First-principles data

crystal; symmetry; method; result
ordered Mg0.75Zn0.25O; P4/mmm, no. 123; r2SCAN; "temperature derivative of the valence band maximum energy at 300 K without thermal expansion 0.16 meV/K; zero-point shift ΔE_VBM without lattice expansion 242 meV; valence band edge shift at 300 K (fixed lattice) 257 meV"
4H-SiC; P63mc; r2SCAN; "temperature derivative of the valence band maximum energy at 300 K without thermal expansion 0.11 meV/K; zero-point shift ΔE_VBM without lattice expansion 111 meV; valence band edge shift at 300 K (fixed lattice) 128 meV"
PKU-5 (Al4B6O15); -; r2SCAN; "temperature derivative of the valence band maximum energy at 300 K without thermal expansion 0.31 meV/K; zero-point shift ΔE_VBM without lattice expansion 590 meV; valence band edge shift at 300 K (fixed lattice) 637 meV"
Ag2Al2Te3Se; C2; r2SCAN; "slope of the CB edge energy vs. temperature at T = 300 K in a fixed cell -0.19 meV/K; ZPR_c at fixed lattice constants -24 meV; conduction band edge shift at 300 K (fixed lattice) -66 meV"
CuBeGaSe3; Cm; r2SCAN; "slope of the CB edge energy vs. temperature at T = 300 K in a fixed cell -0.22 meV/K; ZPR_c at fixed lattice constants -34 meV; conduction band edge shift at 300 K (fixed lattice) -82 meV"
wurtzite CdS; -; r2SCAN; "temperature derivative of the valence band maximum energy at 300 K without thermal expansion 0.24 meV/K; zero-point shift ΔE_VBM without lattice expansion 52 meV; valence band edge shift at 300 K (fixed lattice) 104 meV"
Ag2CdSiS4; I-42m, no. 121; r2SCAN; "temperature derivative of the valence band maximum energy at 300 K without thermal expansion 0.21 meV/K; zero-point shift ΔE_VBM without lattice expansion 54 meV; valence band edge shift at 300 K (fixed lattice) 98 meV"
barium palladium sulfide BaPd2S4; P2_1/m, no. 11; r2SCAN; "temperature derivative of the valence band maximum energy at 300 K without thermal expansion 0.22 meV/K; zero-point shift ΔE_VBM without lattice expansion 49 meV; valence band edge shift at 300 K (fixed lattice) 97 meV"